SevenNet-l3i5 (machine-learned potential) predicts that RuAl2 in P4/mmm, No. 123 has a V/N of 17.0 Å³ per atom.
PBEsol gives ZrTaV4 in Cm a V/N of 15.2 Å³ per atom.
PBEsol predicts that Cd4HgS5 in Imm2 has a V/N of 24.9 Å³ per atom.
r²SCAN predicts that SrScCu10 in Pmmm, No. 47 has a V/N of 14.7 Å³ per atom.
PET-MAD-S 1.6 (machine-learned potential) gives Zn2InSb2 in I4/mmm, No. 139 (-2.4% biaxial strain in the (110) plane) a V/N of 24.8 Å³ per atom.
r²SCAN+U+rVV10 gives FrFeCl3 in C2/c, No. 15 a V/N of 27.8 Å³ per atom.
PBEsol gives NaSbSe2 in R-3m, No. 166 (+0.75% biaxial strain in the (11-20) plane) a V/N of 25.6 Å³ per atom.
PBEsol predicts that PtAu2In in I-4m2, No. 119 has a V/N of 17.1 Å³ per atom.